DFT results

Compound, Space group, Functional, Result
RbH2ICl8, P-1, r2SCAN+rVV10 shifted to the HSE06 gap, "refractive index at 589 nm for light polarized at 30° to a 2.15; n (λ = 589 nm, E at 33° to c) 2.16; refractive index for 589 nm light polarised at an angle of 54° to the b-axis 2.21"
RbLiThS3, Cmcm, r2SCAN+rVV10 shifted to the HSE06 gap, "index of refraction along a at a wavelength of 589 nm 2.33; n_b(589 nm) 2.14; n (E ∥ c, λ = 589 nm) 2.27"
SrBeZr₂N₄, Cmcm, r2SCAN shifted to the HSE06 gap, "index of refraction along a at a wavelength of 589 nm 3.22; n_b(589 nm) 2.91; n (E ∥ c, λ = 589 nm) 2.89"
C₁₂H₈MnN₄S₂, C2/c, r2SCAN+rVV10 shifted to the HSE06 gap, "n (λ = 589 nm, E at 42° to c) 1.70; n_b(589 nm) 1.95; refractive index at 589 nm for light polarized at 41° to a 2.11"